First-principles data

## YFe2GeSi in #107
HISS results
remark: doubtful: it relaxed to a cell whose proportions differ from the given one's by over 8%
unit-cell volume: 166.3 Å³
number of formula units Z: 2
volume per atom: 16.63 Å³

## U2Cr3Si in P63/mmc
MACE-MPA-0 (machine-learned potential) results
unit-cell volume (12 atoms): 179.8 Å³

## zinc-blende indium nitride
PET-OMat-S (machine-learned potential) results
volume of the conventional unit cell: 128.8 Å³
number of atoms in the cell: 8
volume per atom: 16.11 Å³

## ordered In0.5Ga0.5Sb in #156
DFT (LDA) results
cell volume V (4 atoms): 121.7 Å³

## PtCuAl2 in #4
DFT-PBEsol results
cell volume V (Z = 2): 111.7 Å³

## La3Ir4Sn4 in #217
DFT (r2SCAN) results
unit-cell volume: 525.8 Å³
number of atoms in the cell: 22

## PbTiSe3 in #62
r2SCAN+rVV10 results
unit cell volume: 491.6 Å³
number of formula units Z: 4

## MgSnP2 in Ima2
DFT-PBE results
unit cell volume: 496.6 Å³
number of formula units Z: 4
volume per atom: 31.04 Å³

## Sr4FeSbO8 in #65
r2SCAN+U results
cell volume (Z = 2): 395.4 Å³
volume per atom: 14.12 Å³

## Y4HfZr3O14 in #166
DFT-PBEsol results
cell volume V (hexagonal axes, 66 atoms): 849.6 Å³

## ScPt2In in #63
r2SCAN+D3(BJ)+SOC results
cell volume (Z = 4): 274.0 Å³

## La2RhAgZn4 in #38
DFT (r2SCAN) results
volume of the unit cell: 320.8 Å³
number of atoms in the cell: 16
volume per atom: 20.05 Å³

## ordered GaP0.8Sb0.2 in #82
DFT (r2SCAN) results
unit cell volume: 434.4 Å³
number of atoms in the cell: 20

## NaCrGe2S6 in #15
DFT-PBE results
volume of the unit cell (Z = 4): 840.4 Å³
volume per atom: 21.01 Å³

## Li3Cl2I in #139
DFT-PBEsol results
unit-cell volume (Z = 2): 240.6 Å³

## RhNi2Sn in #123
DFT (r2SCAN) results
conventional cell volume: 54.31 Å³
number of formula units Z: 1

## PrCr2Si2C in P4/mmm
DFT (r2SCAN) results
unit cell volume: 88.20 Å³
number of atoms in the cell: 6

## Rb2WO4 in Fd-3m
DFT (r2SCAN) results
volume of the unit cell: 1104 Å³
number of formula units Z: 8

## Ba6IrIn in #12
r2SCAN+rVV10 results
unit cell volume (16 atoms): 828.5 Å³

## TiNi4 in I4/m
optPBE-vdW results
cell volume: 117.6 Å³
number of formula units Z: 2

## LiAg2Al in #225
MACE-MPA-0 (machine-learned potential) results
cell volume V (16 atoms): 254.4 Å³

## silver metavanadate in #63
DFT (r2SCAN) results
cell volume: 665.6 Å³
number of atoms in the cell: 40

## calcium diselenite in #15
MACE-MPA-0 (machine-learned potential) results
unit cell volume (Z = 4): 557.1 Å³

## CoZrSbO6 in #102
r2SCAN+U results
cell volume: 208.1 Å³
number of formula units Z: 2
volume per atom: 11.56 Å³

## Sn2SeTe in #166
DFT-PBE results
cell volume (hexagonal axes): 361.0 Å³
number of formula units Z: 3

## SrFeSiO4 in Pnma
r2SCAN+U results
unit-cell volume (Z = 4): 379.4 Å³

## Eu2Os2Si2B in #12
DFT (r2SCAN) results
unit cell volume (14 atoms): 262.5 Å³

## AlGaPN in #6
MACE-MPA-0 (machine-learned potential) results
unit-cell volume (8 atoms): 122.0 Å³

## aluminum tantalate in #12
hybrid DFT (HSE06) results
volume of the unit cell: 281.3 Å³
number of formula units Z: 4
volume per atom: 11.72 Å³

## ScCo3C in #63
DFT (r2SCAN) results
cell volume (Z = 4): 246.2 Å³

## La2Mo2C3 in #12
PET-MAD-S 1.6 (machine-learned potential) results
cell volume (14 atoms): 231.9 Å³

## Ti2Sn in #194
DFT (LDA) results
cell volume (6 atoms): 103.6 Å³